Calculated properties

NbPt6Zr (P4/mmm, No. 123) by r2SCAN meta-GGA => volume per atom 16.0 Å3/atom
CuRh3Y4 (P4/mmm, No. 123) by r2SCAN meta-GGA => rigidity modulus 33.3 GPa, Young's modulus (Y) 90.3 GPa, Poisson coefficient 0.35, D_calc 7.50 g/cm^3, inverse volume compressibility 104 GPa, universal elastic anisotropy index 0.06
BaCo2(P2O7)2 (P-1) by r²SCAN+U => minimum P–O interatomic distance 1.50 Å, minimum Co–O interatomic distance 1.92 Å, minimum Ba–O interatomic distance 2.77 Å
O12P2SeTi2 (Cc, No. 9) by r2SCAN meta-GGA => mh* (∥ c) 2.7 m_e, m*h,b 7.0 m_e
B2Hf2Ru (P4/mbm, No. 127) by r2SCAN meta-GGA => inverse volume compressibility 229 GPa
O6P2Pb (C2/m, No. 12) by HSEsol => lowest zone-center optical phonon frequency (negative if imaginary) -520.3 cm-1
S3SbY (P21/m, No. 11), hole-type charge carriers by r²SCAN+SOC (remark: The undoped crystal's own electrons and holes change the coefficient by 10 μV/K or more up to 10¹⁸ per cm³ at 900 K, and the second set's often at heavier doping and lower temperature too. Those values hang on the gap, and on giving electrons and holes the same relaxation time. r2SCAN usually makes a gap too narrow. HSE06 gives these bands a gap of 1.36 eV) => maximum S²σ/τ at 300 K for abs(S) ≥ 100 μV/K 7.4 ×10¹⁰ W/(m K² s)
BiO4Ta (Cm, No. 8) by r2SCAN meta-GGA => energy separation between the two highest valence bands 0.37 eV
SiW (P213, No. 198) by r²SCAN, from the Fermi surface => ⟨ħω_p⟩ 4.11 eV
CuFeTa4 (P4/mcc, No. 124) by r²SCAN+SOC => Ta orbital magnetic moment (spin quantization axis along c) -0.010 μB, Fe orbital magnetic moment (spin quantization axis along c) 0.087 μB, iron orbital moment m_orb for S ∥ a 0.032 μB
ZrS2 (R-3m), sheet, 2 layers by HSE06+BSE => Eb^exc of the direct-exciton ground state 0.454 eV, optical gap (lowest bright exciton) 2.053 eV
BaKO4Os (I4mm, No. 107) by r2SCAN meta-GGA => density of states effective mass for electrons 3.3 m_e, CB effective density of states at 300 K 1.5e+20 cm^-3, energy distance to the next-lowest conduction band with the same spin orientation 0.37 eV, hole effective mass mh* 4.0 m_e, valence-band density-of-states effective mass 6.8 m_e, effective density of states in the valence band at 300 K 4.4e+20 cm^-3
CuGeHo (P63mc, No. 186) by r2SCAN meta-GGA => volume per atom 18.4 Å3/atom
AlBa2F11Fe2 (P32, No. 145) by r²SCAN+U => energy above hull (E_hull) 27 meV per atom, D_calc 4.67 g/cm^3
HfN6Ta3 (P21/m, No. 11) by r2SCAN meta-GGA => E_form -1.38 eV per atom
Ce2MnO2S2 (C2/m, No. 12) by r2SCAN meta-GGA => largest sphere-integrated spin magnetic moment 3.90 μB
Br6CsCuOs (P312, No. 149) by r²SCAN+rVV10 => energy above hull (E_hull) 116 meV per atom, cohesion energy 3.11 eV per atom, D_calc 4.73 g/cm^3, energy of formation including the spin-orbit interaction -0.631 eV per atom
Cl6LaNp (P-6, No. 174) by r²SCAN+U => magnetization M 0.50 Bohr magnetons per atom
Si3Ge(112) [diamond structure (110)] on CuGaS2(110) by HSE06 hybrid DFT (remark: not checked against measurements) => valence band offset Ev(Si3Ge) − Ev(CuGaS2) 1.16 eV
GaIrU (P-62m, No. 189) by r2SCAN meta-GGA => 11 component of the elastic stiffness tensor in Voigt notation 208 GPa, 12 component of the elastic stiffness tensor in Voigt notation 88.7 GPa, 13 component of the elastic stiffness tensor in Voigt notation 132 GPa, 33 component of the elastic stiffness tensor in Voigt notation 245 GPa, 44 component of the elastic stiffness tensor in Voigt notation 62.2 GPa
Au4In3SbSn2 (P3m1, No. 156) by r²SCAN+rVV10 => D_calc 10.56 g/cm^3, energy above the lowest-energy combination of other phases 42 meV per atom, cohesion energy 3.46 eV per atom, total DOS at the Fermi energy 0.35 per eV per atom
(311) B2Mg2Rh5V surface (P4/mbm, No. 127) by DFT (PBEsol) => work function φ 4.42 eV
CsPb2Pd (Cmcm, No. 63) by r2SCAN meta-GGA => N(EF) with SOC 0.37 per eV per atom
BiSc5 (Cmmm, No. 65) by r2SCAN meta-GGA => near-Fermi-level density of states (DOS, window half-width ≈ 0.2 eV) 1.530 states/eV per atom
Br6CrCs2K (Fm-3m, No. 225) by HSE06 hybrid DFT => max. abs. magnetic moment per Cr atom (within atomic spheres) 2.91 μB
I7PoTa3 (P3m1, No. 156) by r²SCAN+rVV10 => volume per atom 32.6 Å3/atom
Ga2SSeTe (Cc, No. 9) by r²SCAN+rVV10 => K/G 1.74, longitudinal acoustic velocity 3.55 km/s, speed of sound (transverse waves) 2.03 km/s, vm 2.25 km/s, Debye temperature 227 K, minimum phonon thermal conductivity 0.48 W/m·K
F2O3SeZn2 (Pnma, No. 62) by r2SCAN meta-GGA => wavenumber shift per unit pressure of the highest-lying mode 3.9 cm-1/GPa, −∂ln ν/∂ln V for the topmost phonon mode 0.37, smallest Gruneisen parameter of phonon modes at 50 cm-1 and above 0.1, K 80 GPa
C10H16N4O2 (P-1, No. 2) by r²SCAN+rVV10 => occupation n_2p per C atom 2.7, centre of gravity of the occupied C 2p states with respect to the top of the valence band -5.30 eV, occupation n_1s per H atom 0.7, centre of gravity of the occupied H 1s states with respect to the top of the valence band -5.13 eV, occupation n_2p per O atom 4.1, centre of gravity of the occupied O 2p states with respect to the top of the valence band -4.58 eV
SmCuPb (P63mc) by r²SCAN+SOC (remark: The undoped crystal's own electrons and holes change the coefficient by 10 μV/K or more up to 10²⁰ per cm³ at 300 K, up to 10²⁰ at 600 K and up to 10²¹ at 900 K, and the second set's often at heavier doping and lower temperature too. Those values, of which some even have their sign reversed, hang on the overlap, and on giving electrons and holes the same relaxation time. r2SCAN can close a real gap. In the DFT code and without spin-orbit coupling, HSE06 gives these bands no gap) => 300 K thermoelectric power (TEP) without doping -20 uV/K, 600 K thermoelectric power (TEP) without doping -31 uV/K, 900 K thermoelectric power (TEP) without doping -36 uV/K
Ca2MgWN4 (Pmn21) by r2SCAN meta-GGA => frequency of the highest phonon mode 927 cm-1, highest zone-center longitudinal optical phonon frequency 926 cm-1
CuHf (P4/nmm, No. 129) by r2SCAN meta-GGA => 11 component of the elastic stiffness tensor in Voigt notation 195 GPa, 12 component of the elastic stiffness tensor in Voigt notation 92.1 GPa, 13 component of the elastic stiffness tensor in Voigt notation 114 GPa, 33 component of the elastic stiffness tensor in Voigt notation 195 GPa, 44 component of the elastic stiffness tensor in Voigt notation 68.1 GPa, 66 component of the elastic stiffness tensor in Voigt notation 76.1 GPa